According to EAM (force field), Cu5CoPt2Ni6 (Cm) (remark: doubtful: the cell and its end members may not have kept one structure) has an energy relative to the composition-weighted average of Cu5Co3Ni6 and Cu5Pt3Ni6 in their Cm forms of -10.05 meV atom⁻¹.

At the r²SCAN level, Y2Sc3Ni3 (P2_1/c) shows a formation energy per atom of -0.33 eV/atom.

At the r²SCAN shifted to the HSE06 gap level, Cs4KAg3F12 (I4/mmm) shows a calculated optical absorption onset relative to Eg of 0.20 eV, a direct absorption edge (α = 10 μm⁻¹) of 1.94 eV, a direct optical absorption coefficient α at λ = 589 nm of 23 per μm and an ideal solar cell efficiency η (thickness L = 0.5 μm, direct absorption) of 23.9 %.

According to r²SCAN, Sc3Pt2Zn (P-3m1) has a PDOS(EF) of scandium 3d orbitals per eV per atom of Sc of 0.59, a PDOS(EF) of platinum 5d orbitals per eV per atom of Pt of 0.26 and a PDOS(EF) of zinc 3d orbitals per eV per atom of Zn of 0.009.